When PbGe$_{3}$C$_{2}$ (space group P3m1) (at 5 GPa) is calculated with DFT-LDA, the calculated band gap is 0.00 eV.
We ran r2SCAN+rVV10 on K$_{4}$Ba$_{2}$GeP$_{4}$ (space group Cc) and found that its m$_{n}$* at 5° to the bc-plane normal is 0.26 m0, its electron mass parallel to the b-axis is 0.28 m0 and its electron effective mass m$_{e}$* at 5° from c is 0.50 m0.
We ran r2SCAN meta-GGA on Sc$_{5}$HfAl$_{6}$ intermetallic (space group Immm) and found that its mean Bader atomic volume of scandium is 12.5 Å^3, its mean Bader atomic volume of hafnium is 19.9 Å^3 and its mean Bader atomic volume of aluminum is 24.3 Å^3.
When the calcium gold aluminum silicide Ca$_{2}$Au$_{3}$Al$_{4}$Si (space group P$\bar{4}$m2) is calculated with r2SCAN meta-GGA, the Au 5d electron count per atom (filled states) is 9.6, the band center ε_5d − E$_{F}$ of occupied Au states is -5.63 eV, the Al 3p electron count per atom (filled states) is 2.5, the band center ε_3p − E$_{F}$ of occupied Al states is -3.37 eV, the Si 3p electron count per atom (filled states) is 3.1 and the band center ε_3p − E$_{F}$ of occupied Si states is -3.73 eV.
We ran r2SCAN meta-GGA on defect chalcopyrite HgAl$_{2}$Te$_{4}$ (remark: signs depend on the cell's orientation) and found that its nonlinear optical coefficient d$_{14}$ is 74.4 pm/V and its nonlinear optical coefficient d$_{31}$ is -15.6 pm/V.
When the strontium calcium vanadium oxide SrCa$_{3}$V$_{4}$O$_{12}$ (space group Pm) is calculated with r2SCAN+U, the E_above_hull is 20 meV per atom and the D$_{calc}$ is 4.57 g/cm^3.
When Pt and Si on each other's sites in hafnium platinum silicide HfPtSi (space group Pnma) (charge: 0) is calculated with r2SCAN meta-GGA, the formation energy of a close antisite pair is 2.69 eV.
When SrAu$_{2}$GeS$_{4}$ (space group I222) is calculated with r2SCAN+rVV10 shifted to the HSE06 gap, the calculated offset of the absorption onset above the band gap is 1.32 eV, the energy at which direct absorption first reaches 10 per micrometre is 3.15 eV, the linear absorption coefficient (direct transitions, 589 nm) is 0.30 per μm and the limiting efficiency of a 0.5-micrometre-thick solar cell based on the direct absorption spectrum is 7.9 %.
We ran r2SCAN meta-GGA on BaCu2Zn5 (space group Immm) and found that its interband ε$_{2}$ at 3 eV is 5.8 and its interband ε$_{2}$ at 5 eV is 3.8.
We ran r2SCAN meta-GGA on NiIn$_{6}$ intermetallic (space group P4/mmm) and found that its R(450 nm) is 79 %, its R(550 nm) is 78 %, its R(633 nm) is 78 % and its R(650 nm) is 78 %.
When Fm-3m Al(100) on Fd-3m Ti2C(100) is calculated with r2SCAN+rVV10, the work of separation (WoS) is 2.85 J m⁻², the minimum distance across the interface d$_{min}$ is 2.04 Å and the ΔΦ (Al relative to Ti$_{2}$C) is 0.542 eV.
We ran r2SCAN shifted to the HSE06 gap on the lead niobium fluoride PbNbF$_{6}$ (space group C2/m) and found that its calculated offset of the absorption onset above the band gap is 0.17 eV, its energy at which direct absorption first reaches 10 per micrometre is 7.96 eV, its linear absorption coefficient (direct transitions, 589 nm) is 0.00 per μm and its limiting efficiency of a 0.5-micrometre-thick solar cell based on the direct absorption spectrum is 4.1 %.
When MgZn5O6 (space group P-3m1) (at 12 GPa) is calculated with DFT (PBEsol), the volume per atom is 9.1 A^3/atom.
When NH$_{4}$AuWSe$_{4}$ (space group I$\bar{4}$) is calculated with r2SCAN+rVV10 shifted to the HSE06 gap, the long-wavelength refractive index is 2.77, the electronic contribution to the dielectric constant is 7.66, the real refractive index (589 nm) is 4.37, the zero-frequency electronic birefringence Δn(0) is 0.128, the Δn at 589 nm is 0.126 and the energy at which direct absorption first reaches 1 per micrometre is 2.09 eV.
We ran r2SCAN+rVV10 on C$_{11}$H$_{11}$ClN$_{2}$O (space group P2$_{1}$) and found that its absolute value of the nuclear quadrupole coupling constant of chlorine is 68.2 MHz and its frequency of the uppermost Cl NQR line is 34.2 MHz.
When the platinum gallium antimonide Pt$_{4}$GaSb (space group P4/mmm) is calculated with r2SCAN meta-GGA, the Pt 5d electron count per atom (filled states) is 9.0, the band center ε_5d − E$_{F}$ of occupied Pt states is -3.35 eV, the Ga 4s electron count per atom (filled states) is 1.2, the band center ε_4s − E$_{F}$ of occupied Ga states is -7.68 eV, the Ga 4p electron count per atom (filled states) is 2.3 and the band center ε_4p − E$_{F}$ of occupied Ga states is -4.30 eV.
We ran r2SCAN meta-GGA on Y7Rh2Pd2 (space group Imm2) and found that its magnetisation μ$_{0M}$ is 0.036 T and its spin polarisation at the Fermi level is 10 %.
We ran r2SCAN+rVV10 on C$_{20}$H$_{40}$CuN$_{6}$O$_{6}$ (space group P$\bar{1}$) and found that its calculated band gap is 1.61 eV.
We ran r2SCAN with spin–orbit coupling on electrons in Bi$_{3}$O$_{4}$F (space group P2/c) and found that its highest power factor normalised by the relaxation time at 300 K is 6.2 ×10¹⁰ W/(m K² s), its highest power factor normalised by the relaxation time at 600 K is 15 ×10¹⁰ W/(m K² s) and its highest power factor normalised by the relaxation time at 900 K is 23 ×10¹⁰ W/(m K² s).
We ran r2SCAN meta-GGA on Y$_{5}$ZrIr$_{6}$ intermetallic (space group Immm) and found that its calculated band gap with SOC is 0.00 eV.
When the In$_{0.5}$Al$_{0.1875}$Ga$_{0.3125}$As–In$_{0.1875}$Al$_{0.8125}$As$_{0.8125}$Sb$_{0.1875}$ heterointerface grown on InP(001) is calculated with HSE06 with spin–orbit coupling, the conduction band discontinuity ΔE$_{c}$ (positive if higher in In$_{0.1875}$Al$_{0.8125}$As$_{0.8125}$Sb$_{0.1875}$) is 0.670 eV, the valence band discontinuity ΔE$_{v}$ (positive if higher in In$_{0.5}$Al$_{0.1875}$Ga$_{0.3125}$As) is 0.0892 eV, the calculated energy gap of In$_{0.5}$Al$_{0.1875}$Ga$_{0.3125}$As is 0.931 eV and the calculated energy gap of In$_{0.1875}$Al$_{0.8125}$As$_{0.8125}$Sb$_{0.1875}$ is 1.69 eV.
When ScPt$_{2}$Zn intermetallic (space group I4/mmm) (ε = -2.25% along [100], all other strain components zero) is calculated with HSE06 hybrid DFT, the lowest ω$_{opt}$(Γ) (< 0 if imaginary) is 106.8 cm⁻¹.
When Y$_{8}$P$_{3}$Te$_{3}$Se (space group R$\bar{3}$m) is calculated with r2SCAN+rVV10, the elastic stiffness C11 is 136 GPa, the elastic stiffness C12 is 35.8 GPa, the elastic stiffness C13 is 51.1 GPa, the elastic stiffness C33 is 109 GPa, the elastic stiffness C44 is 57.3 GPa and the elastic stiffness C14 is -20.9 GPa.
When Fe₃AuN (space group Pm-3m) is calculated with r2SCAN meta-GGA, the electric field gradient V$_{zz}$ at Fe is -2.08 ×10²¹ V/m², the asymmetry parameter of the electric field gradient at Fe is 0.00, the electric field gradient V$_{zz}$ at Au is 0.00 ×10²¹ V/m² and the electric field gradient V$_{zz}$ at N is 0.00 ×10²¹ V/m².